1. Ti3TaCoAl5 (space group P4mm, No. 99), (110) face, d_slab = 7.9 Å: GGA-PBEsol density of states within about 0.2 eV of the Fermi level 0.789 states/eV per atom, largest spin moment on one atom 0.566 μB
2. Co2NiPd8 (space group C2/m): r²SCAN electrons per atom (filled shells, Co 3d) 7.5, band centre from the Fermi level (filled shells, Co 3d) -2.81 eV, electrons per atom (filled shells, Ni 3d) 8.7, band centre from the Fermi level (filled shells, Ni 3d) -1.87 eV, electrons per atom (filled shells, Pd 4d) 9.3, band centre from the Fermi level (filled shells, Pd 4d) -2.86 eV
3. silver subfluoride (Ag2F): r²SCAN bulk modulus 96 GPa
4. Ag(001)/Mg-terminated KMgF3(001): r2SCAN+rVV10 (remark: this method failed a lab check: a work of adhesion's change between two substrates) work of separation 0.47 J/m², work of adhesion (at most twice the metal's surface energy) 0.47 J/m², contact angle 129 degrees
5. Mn2N (space group C2/m): r²SCAN resistivity times mean free path along worst axis 42.8 ×10⁻¹⁶ Ω m²
6. orthorhombic LaInO3 (space group Pnma): r2SCAN shifted to the HSE06 gap refractive index at 589 nm (along a) 2.10, refractive index at 589 nm (along b) 2.07, refractive index at 589 nm (along c) 2.10
7. quartz (SiO2) (space group P3_221, No. 154), Ge substitutional on Si: r2SCAN with HSE06 band edges zero phonon line (hole capture at charge -2) 6.72 eV, mean phonon energy (hole capture at charge -2) 46 meV
8. Mn2PtAu6 (space group C2/m, No. 12): r²SCAN states at Fermi level with spin-orbit coupling 0.30 per eV per atom
9. BaTl3 (space group Cmcm, No. 63): r²SCAN resistivity times mean free path along worst axis 85.2 ×10⁻¹⁶ Ω m²
10. ScPdGa2 (space group Cmcm, No. 63): r²SCAN volume 16.8 Å³/atom
11. rutile (TiO2), B substitutional on Ti: DD-RSH-CAM transition level above valence band (+3/+2) 1.29 eV, transition level below conduction band (+3/+2) 2.78 eV, transition level above valence band (+2/-1) 1.34 eV, transition level below conduction band (+2/-1) 2.73 eV
12. La6NiAg (space group I4/mmm, No. 139): r²SCAN net moment 0.00 μB/atom
13. γ-Fe2WO6: r2SCAN+U shear modulus 85.1 GPa, Young's modulus 224 GPa
14. CaMg2F6 (space group C2/m), electrons: r2SCAN + spin-orbit coupling Seebeck coefficient at 900 K (doping 1e+18 per cm³) -568 μV/K, Seebeck coefficient at 900 K (doping 1e+19 per cm³) -371 μV/K, Seebeck coefficient at 900 K (doping 1e+20 per cm³) -184 μV/K
15. LaZnB5O10 (space group P2_1/c, No. 14): r2SCAN shifted to the HSE06 gap refractive index at 589 nm (at 10° from a) 1.73, refractive index at 589 nm (along b) 1.76, refractive index at 589 nm (nearly perpendicular to the ab plane) 1.77
16. Cu4SnP10 (space group R3m, No. 160), conduction-band electrons: HSE06 + spin-orbit coupling highest power factor over relaxation time (with a coefficient of at least 100 microvolt per K, 300 K) 7.5 ×10¹⁰ W/(m K² s), highest power factor over relaxation time (with a coefficient of at least 100 microvolt per K, 600 K) 35 ×10¹⁰ W/(m K² s)
17. B20 CoSi (space group P213): r²SCAN density 6.86 g/cm³, states at Fermi level 0.14 per eV per atom; vs experimental value: density = 6.56 g/cm³ (300 K)
18. NaAc2TaO6 (space group P2_1/c, No. 14): r²SCAN field gradient Vzz (Na) -0.26 ×10²¹ V/m², field gradient's asymmetry (Na) 0.81, quadrupole coupling size (Na) 0.652 MHz, highest NQR line (Na) 0.360 MHz, field gradient Vzz (Ac) -24.9 ×10²¹ V/m², field gradient's asymmetry (Ac) 0.13
19. Cs2Hg3Ge2S8 (space group P-1, No. 2): r2SCAN+rVV10 elastic constant (C44) 9.3 GPa, elastic constant (C55) 9.7 GPa, elastic constant (C66) 9.2 GPa, elastic constant (C14) 0.4 GPa, elastic constant (C15) -3.9 GPa, elastic constant (C16) 1.1 GPa
20. Sc2Fe3Al (space group R-3m, No. 166): r²SCAN plasma frequency 2.35 eV, rms Fermi velocity 2.26 ×10⁵ m/s, resistivity times mean free path 21.0 ×10⁻¹⁶ Ω m², lowest plasma frequency 2.20 eV, highest plasma frequency 2.63 eV, resistivity times mean free path along best axis 17.6 ×10⁻¹⁶ Ω m²
21. BiAsO3 (space group P21/c): r2SCAN+D4 energy of formation -1.39 eV/atom
22. C10H22N4S2 (space group P21/c): r2SCAN+rVV10 energy above hull 170 meV/atom, cohesive energy 4.15 eV/atom, density 1.23 g/cm³
23. Sr2TiRuO6 (space group Fm-3m, No. 225): r²SCAN magnetisation 0.19 T, spin polarisation at Fermi level -100 %
24. La2Ag3Zn4In (space group P-4m2, No. 115), neutral antisite La on the Zn sublattice (site 1 of 3), 30-site supercell: HSE density of states within about 0.4 eV of the Fermi level 0.554 states/eV per atom
25. Ta3NbGe2C2 (space group P3m1, No. 156): r²SCAN nearest neighbours (Ta–C) 2.20 Å, nearest neighbours (Nb–C) 2.22 Å, nearest neighbours (Ta–Ge) 2.69 Å
26. InGa (space group P21/m): r²SCAN unscreened plasma energy of free electrons 9.18 eV, least unscreened plasma energy over polarisations 8.34 eV, lowest plasmon 12.13 eV, plasmonic quality −ε1/ε2 at 633 nm 1.4, sunlight absorbed by an opaque piece 15 %, daylight through a 10 nm film 11 %
27. Rb3KF4 (space group Pm-3m, No. 221): r2SCAN + spin-orbit coupling valence spin splitting 0.00 meV, valence spin splitting coefficient α 0.00 eV Å, conduction spin splitting 0.00 meV, conduction spin splitting coefficient α 0.00 eV Å
28. BaPbZr2O6 (space group Imm2, No. 44): r²SCAN (remark: doubtful: two programs disagree under PBEsol) mean distance to the nearest neighbour 2.165 Å
29. baddeleyite-type HfO2, F–N complex (F_O–N_O): HSE transition level above valence band (+5/+3) 1.05 eV, transition level below conduction band (+5/+3) 4.63 eV, transition level above valence band (+3/0) 1.49 eV, transition level below conduction band (+3/0) 4.20 eV, transition level above valence band (0/-1) 5.66 eV, transition level below conduction band (0/-1) 0.03 eV
30. SrLa2SnO6 (space group R3, No. 146): r²SCAN electrons per atom (filled shells, La 5d) 1.2, band centre from the valence band top (filled shells, La 5d) -1.82 eV, electrons per atom (filled shells, La 4f) 0.2, band centre from the valence band top (filled shells, La 4f) -1.04 eV, electrons per atom (filled shells, Sn 5s) 0.7, band centre from the valence band top (filled shells, Sn 5s) -5.44 eV
31. Ti5VC3 (space group C2/m, No. 12): r²SCAN resistivity times mean free path along worst axis 19.6 ×10⁻¹⁶ Ω m²
32. Ag2CdSiSSe3 (space group Cm), -1% biaxial strain in the (001) plane: SevenNet-0 (machine-learned potential) energy relative to the unstrained cell 0.589 meV/atom, mean in-plane stress, positive in tension -0.378 GPa